DFT results

LDA+SOC gives HfVO4 in P2/c (remark: other calculations of this phase find no net moment) a total magnetic moment per formula unit of 1.00 μB.
HSE06+D3 predicts that Na4BiO4Cl in C2/m has a total magnetic moment per formula unit of 0.00 μB.
r2SCAN predicts that Sc6MgAl2 in P42/mnm has a total magnetic moment per formula unit of 2.64 μB.
HSE06 gives chalcopyrite ZnSiAs2 a total magnetic moment per formula unit of 0.00 μB.
r2SCAN+U predicts that K2CoO3 in P-1 has a total magnetic moment per formula unit of 0.00 μB.
r2SCAN gives Ag15Hg2Al15O32 in Cm a total magnetic moment per formula unit of 0.00 μB.
PBEsol gives MoFe8 in I4/mmm (remark: doubtful; another spin order may be lower) a total magnetic moment per formula unit of 16.26 μB.
PBE+D3(BJ) gives VSnS4 in P2/m (remark: another spin order may be lower) a total magnetic moment per formula unit of 0.72 μB.
r2SCAN+U gives Ba2Co2O5 in P-1 a total magnetic moment per formula unit of 0.50 μB.
vdW-DF2 gives monoclinic TaNi3 a total magnetic moment per formula unit of 0.00 μB.
revTPSS predicts that Sc8FeCu2 in C2/m has a total magnetic moment per formula unit of 0.00 μB.
r2SCAN+rVV10 predicts that CsPt4Ga4 in I4/m has a total magnetic moment per formula unit of 0.00 μB.
PBE gives CaCu5-type LaCo5 a total magnetic moment per formula unit of 6.98 μB.
r2SCAN+rVV10 gives KGeSb in P63mc a total magnetic moment per formula unit of 0.00 μB.
r2SCAN gives CeIrSn3 in I4mm (remark: another spin order may be lower) a total magnetic moment per formula unit of 1.00 μB.
r2SCAN+rVV10 gives HgAsS3 in P-1 a total magnetic moment per formula unit of 0.00 μB.
r2SCAN predicts that Zn2WO5 in I41/amd has a total magnetic moment per formula unit of 0.00 μB.
PBEsol+SOC gives Mn5Fe in Cmmm (remark: doubtful: the run may have ended in a false, metastable or unconverged electronic or spin state) a total magnetic moment per formula unit of 0.07 μB.
r2SCAN+U gives Ba2NiWO6 in P-3m1 a total magnetic moment per formula unit of 0.00 μB.
HSE06 gives Fe2Sc4SiGe3 in Cm (remark: another spin order may be lower) a total magnetic moment per formula unit of 4.61 μB.
r2SCAN gives TiMoRe2 in Fm-3m a total magnetic moment per formula unit of 0.00 μB.
r2SCAN gives HfO2 in R-3 a total magnetic moment per formula unit of 0.00 μB.
HSE06 gives FePtNi2 in I4/mmm a total magnetic moment per formula unit of 5.36 μB.
r2SCAN gives Ba2MnOF6 in Cc (remark: another spin order may be lower) a total magnetic moment per formula unit of 3.0 μB.